First-principles data

1. tetragonal BaO2 (I4/mmm): r2SCAN meta-GGA total spin moment 0.00 μB/formula unit
2. NaMn2O4 (sodium manganese oxide) (Imma, orthorhombic): r2SCAN meta-GGA magnetic moment 0.00 μB per formula unit
3. TbVO4 (terbium vanadium oxide) (I41/amd, tetragonal): HSE06 hybrid DFT (remark: other calculations of this phase find no net moment) magnetic moment per formula unit 6.0 μB
4. Cd1 O2 Se1 V1 (P4/mmm, tetragonal): DFT (PBE) (remark: another spin order may be lower) magnetic moment per formula unit 0.78 μB
5. Th3P4-type La3Se4: vdW-DF2 net magnetic moment 0.00 μB per formula unit
6. Ag2WO4 (silver tungsten oxide) (Pnnm, orthorhombic): r2SCAN meta-GGA net moment 0.00 μB/formula unit
7. intermetallic LiIr (P63/mmc, hexagonal): r2SCAN+rVV10 total spin moment 0.00 μB per formula unit
8. HgO (mercury oxide) (Pbcm, orthorhombic): r2SCAN+rVV10 magnetic moment 0.00 μB/formula unit